Calculated properties

Formula, Symmetry, System, Functional, Remark, Result
Hf3ZrC2Se2, No. 156, -, DFT-r2SCAN, -, stiffness matrix element C11 303 GPa; stiffness matrix element C12 84.3 GPa; stiffness matrix element C13 98.7 GPa; stiffness matrix element C33 324 GPa; stiffness matrix element C44 133 GPa; stiffness matrix element C14 -0.8 GPa
In4Al3As4Bi3, No. 160, -, DFT-PBEsol, -, average DOS within approximately ±0.4 eV of the Fermi level 0.134 states/eV per atom
ordered CsI0.75Br0.25, No. 65, -, r²SCAN+rVV10 shifted to the HSE06 gap, -, refractive index n along [100] at λ = 589 nm 1.72; RI at 589 nm (along b) 1.71; refractive index along the c axis at 589 nm 1.71
ScNbW4, No. 216, -, DFT-r2SCAN, -, bulk elastic modulus 225 GPa
Sc2TeS2, Immm, "Cl on S's site, in the growth that favours it most", r²SCAN+rVV10 with HSE06 band edges, further charges may be stable, formation energy at the VBM for charge state +1 -0.55 eV; formation energy at the VBM for charge state 0 0.95 eV
CrTa2O5N, No. 1, -, r²SCAN+U, -, ΔE_hull 45 meV/atom; crystallographic density Dx 8.33 g/cm3; SOC-corrected formation energy -2.612 eV atom⁻¹
VTi2SiC4, No. 156, "-1.5% uniaxial strain along [11-20], other dimensions held", DFT-HSE06, -, calculated E_gap 0.0 eV
Ti8PdAg3, No. 123, -, DFT-r2SCAN, -, spectral extent of optical hyperbolicity 0.00 eV; average interband contribution to Im(ε) in the 800–2500 nm range 33
Ir(111)/CuBSe2(103) interface, -, -, r²SCAN+rVV10, this method failed a lab check: work of separation, separation work 1.88 J/m²
Ti3C, Cmmm, -, DFT-HSE06, -, atomic volume 14 Å^3/atom
Ti6ZnAl, No. 123, -, DFT-r2SCAN, -, density of states at the Fermi energy 0.87 per eV per atom
Ba2LaPt, No. 129, -, DFT-r2SCAN, -, volume magnetization μ0M 0.007 T; Fermi-level spin polarization 15 %
SrPb2Te3, No. 164, -, r²SCAN+SOC, -, orientationally averaged effective hole mass (harmonic average) 0.174 mₑ
LaFe2Al3, Cmcm, -, DFT-r2SCAN, -, product of resistivity and electron mean free path along the least favourable axis 41.4 ×10⁻¹⁶ Ω m²
trigonal yttrium oxyfluoride, -, missing fluorine atom, DFT-HSE06, further charges may be stable, "0–0 transition energy for hole capture starting from charge state 0 5.28 eV; reorganisation energy λ for hole capture by a centre of charge 0 1.59 eV; average vibrational quantum for hole capture by a center of charge 0 43 meV; HR factor S, lower limit (h⁺ capture, charge state 0) 36.7; classical activation energy for non-radiative capture of a hole by the defect with charge 0 2.13 eV; PL band maximum ħω_max for radiative capture of a VBM hole in charge state 0 3.69 eV"
K4Na2BiAs, No. 187, -, r²SCAN+rVV10, -, ΔE_hull 13 meV/atom; cohesive energy per atom 1.96 eV atom⁻¹; crystallographic density Dx 2.87 g/cm3; SOC-corrected formation energy -0.505 eV atom⁻¹